* monoclinic Cu2HgIn2S5 in Cm: MACE-MPA-0 (machine-learned potential) unit cell volume (Z = 2) 459.1 Å³
* cubic LiHfPtIn in F-43m: DFT (PBEsol) unit cell volume (16 atoms) 265.4 Å³, volume per atom 16.59 Å³
* trigonal Al5CO4N in P3: r2SCAN meta-GGA unit cell volume (Z = 1) 128.4 Å³
* NiSi2 in Fm-3m: PET-OMat-S (machine-learned potential) unit cell volume (12 atoms) 160.1 Å³
* tetragonal Nb4MoAl in P4/mmm: r2SCAN+rVV10 unit cell volume 102.2 Å³, number of formula units Z 1
* Ge7C3 in Imm2: DFT-LDA unit cell volume (Z = 2) 301.3 Å³
* Sc3Ag2Ga3 in Cmcm: r2SCAN meta-GGA unit cell volume (Z = 4) 606.7 Å³
* orthorhombic SrGa2S4 in Ama2: r2SCAN meta-GGA unit cell volume (28 atoms) 667.0 Å³
* Rb2LuCl5 in C2/m: DFT (PBE) unit cell volume 1041 Å³, number of formula units Z 4, volume per atom 32.54 Å³
* tetragonal FrCdP in P4/nmm: r2SCAN+rVV10 unit cell volume 182.6 Å³, number of atoms in the cell 6
* orthorhombic Y2CuGe in Amm2: r2SCAN meta-GGA unit cell volume 180.6 Å³, number of formula units Z 2, volume per atom 22.58 Å³
* tetragonal Al2BAs3 in I-4m2: r2SCAN meta-GGA unit cell volume 236.4 Å³, number of atoms in the cell 12
* rhombohedral CdO in R3m: PBEsol+D3(BJ) unit cell volume (hexagonal axes, 24 atoms) 376.5 Å³
* rhombohedral NaInS2 in R-3m: PET-OMat-S (machine-learned potential) unit cell volume (hexagonal axes) 259.3 Å³, number of atoms in the cell 12, volume per atom 21.61 Å³
* Ba2SrTi2SnO9 in Cmmm: vdW-DF unit cell volume 414.7 Å³, number of formula units Z 2
* cubic Mn2CoAl in F-43m: PET-OMat-S+D3(BJ) (machine-learned potential) unit cell volume 180.8 Å³, number of formula units Z 4
* rhombohedral CdMnS2 in R-3m: DFT (PBE) unit cell volume (hexagonal axes) 228.8 Å³, number of formula units Z 3, volume per atom 19.07 Å³
* orthorhombic Na2PdC2 in Immm: r2SCAN meta-GGA unit cell volume 185.6 Å³, number of atoms in the cell 10
* monoclinic In8AlGaP2As8 in Pm: PET-OMat-S (machine-learned potential) unit cell volume 555.8 Å³, number of formula units Z 1, volume per atom 27.79 Å³
* tetragonal Sn2Zn2SeTe3 in I4/mmm: DFT (PBEsol) unit cell volume 413.7 Å³, number of formula units Z 2
* pseudo-hollandite TlCr5Se8: B3LYP unit cell volume (28 atoms) 648.5 Å³
* SrHgBi in P63mc: HSE06 hybrid DFT (remark: doubtful) unit cell volume (6 atoms) 195.7 Å³
* orthorhombic LaPd3Pt2 in Cmmm: r2SCAN meta-GGA unit cell volume (12 atoms) 221.8 Å³
* trigonal PdAuSnSb in P3m1: DFT (PBE) unit cell volume (4 atoms) 89.58 Å³, volume per atom 22.40 Å³
* monoclinic Cu2HgSnSe2S2 in C2: r2SCAN meta-GGA unit cell volume (16 atoms) 367.2 Å³
* orthorhombic CdInPS in Pmm2: r2SCAN meta-GGA unit cell volume (Z = 1) 102.8 Å³, volume per atom 25.71 Å³
* tetragonal AgAlGeO4 in I-4: PET-OMAD-S (machine-learned potential) unit cell volume 198.5 Å³, number of atoms in the cell 14
* monoclinic Cu3AgCd2Si2Se8 in C2: DFT (PBEsol) unit cell volume 722.5 Å³, number of atoms in the cell 32
* tetragonal RbGa3 in I-4m2: PET-OMat-S (machine-learned potential) unit cell volume 623.7 Å³, number of formula units Z 6
* tetragonal Ba2InO3F in P4/nmm: r2SCAN meta-GGA unit cell volume 243.0 Å³, number of atoms in the cell 14
* trigonal TaTiC in P31m: r2SCAN meta-GGA unit cell volume (Z = 3) 120.5 Å³
* trigonal InGa2SbAs2 in P3m1: DFT (PBEsol) unit cell volume (Z = 1) 159.2 Å³